First-principles data

KAgUTe3 [Cmcm] by r²SCAN+rVV10 → energy above the hull (EAH) 0.0 meV per atom, cohesion energy 3.87 eV per atom, density 6.53 g/cm3, E_form (SOC) -0.935 eV per atom
Ba₃TaP₃O [Pnma, orthorhombic] by r²SCAN+rVV10 shifted to the HSE06 gap → calculated absorption threshold measured from the band-gap energy 0.23 eV, photon energy hν at the 10 per micron onset of direct absorption 2.20 eV, coefficient of direct absorption for 589 nm light 4.2 per μm, ideal PCE at 0.5 μm absorber thickness (direct transitions only) 21.1 %
LaSc₂Mg₃ [P4/mmm, tetragonal] by DFT-HSE06 → bulk modulus B 44 GPa
Ca₂CdTe₂S [Immm, orthorhombic] by SevenNet-0 (machine-learned potential) → Hill shear modulus 19.04 GPa, polycrystalline Young's modulus (Hill) 49.58 GPa, Poisson's ratio (Voigt–Reuss–Hill average) 0.302, polycrystalline longitudinal elastic wave velocity vl 3.826 km s⁻¹, polycrystalline transverse sound velocity 2.038 km s⁻¹, Debye temperature ΘD from the average sound velocity 220.8 K
YPt5Al2 [I4/mmm] by DFT-PBEsol → volume 15.5 A^3/atom
Sr2MnHfS5 [Cmc21], at 600 K by DFT-r2SCAN → frequency below which phonons contribute 50% of κL 37 1/cm, frequency below which phonons contribute 90% of κL 127 1/cm
AsSI (arsenic sulfoiodide) [C2/m, monoclinic] by GLLB-SC → calculated minimum direct energy gap 2.410 eV
Li₄Cr₃Sn₂V₃O₁₆ [P1, triclinic] by DFT-HSE06 → calculated smallest direct gap 2.14 eV, calculated band gap with SOC 2.11 eV
Ti3FeCu2Al3 [P-62m] by DFT-r2SCAN → electric field gradient Vzz at Cu -0.26 ×10²¹ V/m², asymmetry parameter of the electric field gradient at Cu 0.00, absolute value of the nuclear quadrupole coupling constant of copper 1.40 MHz, highest-frequency Cu NQR line 0.702 MHz, electric field gradient Vzz at Al -1.39 ×10²¹ V/m², asymmetry parameter of the electric field gradient at Al 0.54
AgAl₅ [P-3m1, trigonal], (10-10) surface, 7.4-Å-thick slab by DFT-HSE06 → calculated Eg 0.00 eV
zinc-blende gallium monoarsenide [F-43m, cubic], vacancy-C pair (VGa–CAs) by DFT-HSE06 (remark: C_As–v_Ga(0) can rearrange into a lower defect; the host may rearrange around C_As–v_Ga(0); C_As–v_Ga can rearrange into a lower defect) → total magnetization for charge state q = 0 0 Bohr magnetons
Sc2S3 [Fddd] by r²SCAN + spin-orbit coupling → intrinsic a-axis conductivity per unit relaxation time (σa/τ) at T = 900 K 0.0027 ×10¹⁸ per Ω m s, intrinsic b-axis conductivity per unit relaxation time (σb/τ) at T = 900 K 0.0028 ×10¹⁸ per Ω m s, intrinsic electrical conductivity in the c direction divided by the relaxation time at 900 K 0.0022 ×10¹⁸ per Ω m s
SrIn2S4 [Cccm] by r²SCAN+rVV10 → bulk-to-shear modulus ratio 1.78, P-wave velocity VP 4.08 km s⁻¹, vt 2.31 km s⁻¹, average speed of sound 2.57 km s⁻¹, ΘD 259 K, minimum lattice thermal conductivity κ_min 0.56 W/m·K
TiO₂ (112) (I4₁/amd) with an orthorhombic Sr₃As₄ (010) overlayer by r²SCAN+rVV10 → work of separation 0.697 J/m2, minimum distance across the interface d_min 2.30 angstrom, interface dipole -1.83 eV
GdCoSi3 [I4mm] by DFT-r2SCAN → volume 15.6 A^3/atom
Pd3PtS4 [P42/m] by HSE06 + spin-orbit coupling → Seebeck coefficient at zero doping and T = 600 K -140 uV/K, Seebeck coefficient at zero doping and T = 900 K -120 uV/K
a-Te₀.₈₆Sb₀.₁₄ by r²SCAN with HSE06's shift → n (λ = 1550 nm) 4.911
V₅Ru [Cmmm, orthorhombic] by SevenNet-0 (machine-learned potential) (remark: doubtful: it relaxed to a cell whose proportions differ from the given one's by over 8%) → minimum optical phonon frequency ω_min at the Γ point (imaginary modes negative) 103.9 1/cm
Cr₃Ga [Pm-3n, cubic] by DFT-r2SCAN → average linear thermal expansivity at T = 300 K 14.3 ppm/°C, mean CLTE, 300 K to 1000 K 15.0 ppm/°C, coefficient of thermal expansion at 300 K in the full quasiharmonic approximation 15.2 ppm/°C, Gruneisen constant at 300 K 1.42, (∂P/∂T)_V at 300 K 3.9 MPa/K, zero-point volume expansion 0.61 % of volume
Ca₃YPt₄ [I4/mmm, tetragonal], neutral Y vacancy (VY), relative to the pure elements, supercell of 32 atoms by r²SCAN+SOC (remark: doubtful: it includes the strain energy of another functional's geometry) → formation energy 4.63 eV
NaPtPb₂ [Cmcm, orthorhombic] by DFT-r2SCAN → bandwidth of hyperbolic dispersion 0.00 eV, average interband ε₂ between 800 and 2500 nm 37
Ba₂YAg₅S₆ [C2/m, monoclinic], (10-1) surface, Ag-terminated, with Ag beneath, from the bulk band edges by DFT-HSE06 → E_vac − E_VBM 4.98 eV
NbSiO₄ [I4₁/amd, tetragonal] by DFT-r2SCAN → electron effective mass in the ab plane 4.4 m₀, me* along c 1.8 m₀
C₂₂H₁₂Br₂N₂O₂ [Pc, monoclinic] by r²SCAN+rVV10 → volume 11.0 A^3/atom